At the PET-OMat-S (machine-learned potential) level, hexagonal TiPdNiAl (P6̄m2, no. 187) shows a conventional cell volume (8 atoms) of 117.8 Å³. At the DFT (PBEsol) level, cubic FeCo₃Ga₄ (Im3̄m, no. 229) shows a conventional cell volume of 183.2 Å³ and a number of atoms in the cell of 16. At the r2SCAN meta-GGA level, K2Ba2W3O12 (C2) shows a conventional cell volume (38 atoms) of 680.2 Å³. At the r2SCAN meta-GGA level, Zr2Zn2Al (P4/mbm) shows a conventional cell volume of 181.0 Å³ and a number of formula units Z of 2. According to DFT (PBE), tetragonal Ni₂MnIn (P4₂/mmc, no. 131) has a conventional cell volume of 225.2 Å³, a number of formula units Z of 4 and a volume per atom of 14.08 Å³. According to DFT (PBEsol), trigonal Cs₂LiVI₆ (P3̄m1, no. 164) has a conventional cell volume of 372.3 Å³ and a number of atoms in the cell of 10. According to DFT (PBEsol), rhombohedral Mg₃VRh₄ (R3̄m, no. 166) has a conventional cell volume (hexagonal axes) of 340.1 Å³ and a number of formula units Z of 3. According to r2SCAN meta-GGA, trigonal Hf₂N₂O (P3̄m1, no. 164) has a conventional cell volume (5 atoms) of 58.63 Å³. At the SevenNet-0 (machine-learned potential) level, cubic HfTa₃C₄ (Pm3̄m, no. 221) shows a conventional cell volume of 92.03 Å³ and a number of atoms in the cell of 8. At the PBE+U level, Li4Cr3NiO8 (C2/m) shows a conventional cell volume of 290.9 Å³, a number of atoms in the cell of 32 and a volume per atom of 9.090 Å³. According to PBE+D3(BJ), MoTe2 (P21/m) has a conventional cell volume (12 atoms) of 288.5 Å³. At the PET-OMat-S (machine-learned potential) level, orthorhombic Sr₂Mg₂PdPtSi₄ (C222, no. 21) shows a conventional cell volume (Z = 2) of 396.6 Å³. At the PET-MAD-S 1.6 (machine-learned potential) level, SnGe5Te6 (Pm) shows a conventional cell volume (Z = 1) of 346.6 Å³ and a volume per atom of 28.88 Å³. According to DFT (PBEsol), monoclinic SnGe₂SiO₈ (C2/m, no. 12) has a conventional cell volume of 231.4 Å³ and a number of formula units Z of 2. According to r2SCAN meta-GGA, spinel mercury thiochromite has a conventional cell volume of 1095 Å³ and a number of atoms in the cell of 56. According to r2SCAN+U, monoclinic cerium(III) arsenate (P2₁/c, no. 14) has a conventional cell volume (Z = 4) of 327.4 Å³. According to r2SCAN meta-GGA, triclinic La₄Co₅Ru (P1̄, no. 2) has a conventional cell volume of 407.4 Å³, a number of formula units Z of 2 and a volume per atom of 20.37 Å³. At the DFT (PBEsol) level, tetragonal RbLiSe (P4/nmm, no. 129) shows a conventional cell volume of 154.4 Å³ and a number of formula units Z of 2. According to r2SCAN meta-GGA, rutile-type zirconium oxide has a conventional cell volume (6 atoms) of 77.16 Å³ and a volume per atom of 12.86 Å³. According to PET-MAD-S 1.6 (machine-learned potential), CsAgF₃ perovskite (remark: doubtful) has a conventional cell volume of 346.9 Å³ and a number of formula units Z of 4. At the DFT (PBEsol) level, orthorhombic GaIn₄P₂As₃ (Imm2, no. 44) shows a conventional cell volume (20 atoms) of 517.8 Å³. At the MS-PBEl level, rhombohedral Lu₂AsBi (R3̄m, no. 166) shows a conventional cell volume (hexagonal axes, Z = 3) of 307.9 Å³. According to DFT (PBEsol), CsCl-type ZrRu has a conventional cell volume of 33.77 Å³ and a number of atoms in the cell of 2. At the DFT (PBEsol) level, SrCaO2 (P4/mmm) shows a conventional cell volume of 61.15 Å³ and a number of formula units Z of 1.